DFT results

With HSE06 + SOC, we obtain for electrons in the conduction band of monoclinic Zn3GeF8 in Cm a 600 K Seebeck coefficient when doped to 1e+18 carriers per cubic centimeter of -678 μV K⁻¹, a 600 K Seebeck coefficient when doped to 1e+19 carriers per cubic centimeter of -480 μV K⁻¹, a 600 K Seebeck coefficient when doped to 1e+20 carriers per cubic centimeter of -286 μV K⁻¹ and a 600 K Seebeck coefficient when doped to 1e+21 carriers per cubic centimeter of -105 μV K⁻¹.
Calculations on tetragonal Li2MnTiO4 in I-4m2 with r²SCAN+U yield a magnetic moment of 0.0 μ_B/atom.